Simulation summary

## ordered CoAs0.5P0.5 (space group Pmn2_1, #31)
r2SCAN results
second-order elastic constant C11: 299 GPa
second-order elastic constant C12: 131 GPa
second-order elastic constant C13: 117 GPa
second-order elastic constant C22: 316 GPa
second-order elastic constant C23: 121 GPa
second-order elastic constant C33: 271 GPa

## MgZn3S2Te2 (space group Amm2, #38)
r2SCAN results
calculated density: 4.526 g/cm³
average nearest-neighbor distance ⟨d_NN⟩: 2.459 Å
length of lattice vector a: 4.110 Å
b: 8.329 Å
unit-cell edge length c: 11.57 Å
avg. NN distance at the Zn site (4 neighbors): 2.509 Å

## Cu4Ni2Sn3Sb3 (space group R32, #155), +3% biaxial strain in the (11-20) plane
HISS results
remark: doubtful
ΔE vs. the undeformed cell: 11.33 meV/atom

## R-3m KLaTe2 (10-14) on P4_2/mnm SnO2 (100), fit 2
r2SCAN+rVV10 with HSE06 band edges results
barrier height for holes going from KLaTe2 to SnO2: 2.88 eV
barrier height for electrons going from SnO2 to KLaTe2: 1.98 eV